| Compound | Symmetry | Case | Theory | Remark | Result |
|---|---|---|---|---|---|
| NiAs-type TiAs | - | - | DFT (PBEsol) | - | density of states within about 0.2 eV of the Fermi level 0.794 states/eV per atom; mean Fermi velocity 3.036 10⁵ m/s; Drude plasma energy (mean over directions) 3.413 eV; Drude plasma energy (in the basal plane) 2.968 eV; Drude plasma energy (along c) 4.161 eV; resistivity times mean free path, ρλ (mean over directions) 13.35 10⁻¹⁶ Ω m² |
| Ag₅MgSr | I4̄m2 | -0.5% biaxial strain in the (001) plane | DFT (r2SCAN) | - | density of states within about 0.2 eV of the Fermi level 0.370 states/eV per atom; energy relative to the unstrained cell 0.416 meV/atom; mean in-plane stress, positive in tension -0.636 GPa |
| Al₅AgPd₄ | P4/mmm | - | DFT (r2SCAN) | - | density of states within about 0.2 eV of the Fermi level 0.277 states/eV per atom |
| WMnMoAl | F-43m | on the lattice of WMnFeAl | hybrid DFT (HSE06) | - | density of states within about 0.2 eV of the Fermi level 0.419 states/eV per atom; spin polarisation near the Fermi level -90.74 %; largest spin moment on one atom 2.343 μB |
| Sn₂AgPdLa | P4/nmm | - | DFT (r2SCAN) | - | density of states within about 0.2 eV of the Fermi level 0.410 states/eV per atom |
| MoAu3Zn2 | P4/mmm | - | OFR2 | - | density of states within about 0.2 eV of the Fermi level 0.429 states/eV per atom |
| Sc2N | R-3m | - | DFT (LDA) | - | density of states within about 0.2 eV of the Fermi level 0.888 states/eV per atom; energy relative to the P63mc structure 3.41 meV/atom |
| Mn₂CrSi | Fm3̄m | (110) surface plane, 9.8 Å film | DFT (PBEsol) | doubtful | density of states within about 0.2 eV of the Fermi level 0.881 states/eV per atom; spin polarisation near the Fermi level -21.71 %; largest spin moment on one atom 1.833 μB |